Computed values

SnZnO3 (space group No. 30) by MACE-MPA-0+D3(BJ) (machine-learned potential) → volume of the unit cell 225.7 Å³, number of formula units Z 4, volume per atom 11.29 Å³
Pt3PdZr4Ge4 (space group No. 215) by PET-MAD-S 1.6 (machine-learned potential) → volume of the unit cell 234.9 Å³, number of formula units Z 1
In2AgCu3Au2 (space group No. 21) by SevenNet-l3i5 (machine-learned potential) → volume of the unit cell 268.3 Å³, number of formula units Z 2
Sr2HfNbO6 (space group P4/mmm) by optB88-vdW → volume of the unit cell (10 atoms) 137.6 Å³
CdSb (space group No. 61) by r²SCAN+rVV10 → volume of the unit cell 461.3 Å³, number of formula units Z 8, volume per atom 28.83 Å³
BiCu2In2Sb (space group No. 115) by DFT-PBEsol → volume of the unit cell (6 atoms) 134.5 Å³
spinel Ga2MgO4 by MACE-MPA-0 (machine-learned potential) → volume of the unit cell (56 atoms) 602.0 Å³
Fe3Na2O5 (space group No. 1) by r²SCAN+U → volume of the unit cell (Z = 2) 208.8 Å³
K2Ge3O7 (space group No. 15) by r²SCAN+rVV10 → volume of the unit cell 599.5 Å³, number of formula units Z 4, volume per atom 12.49 Å³
Zn5Ag2Ru (space group No. 139) by DFT (r2SCAN) → volume of the unit cell 232.0 Å³, number of atoms in the cell 16
Be2AcSmO5 (space group No. 5) by DFT (r2SCAN) → volume of the unit cell (Z = 4) 412.6 Å³
Mg2CdSe3 (space group I-4m2) by r²SCAN+rVV10 → volume of the unit cell 321.6 Å³, number of formula units Z 2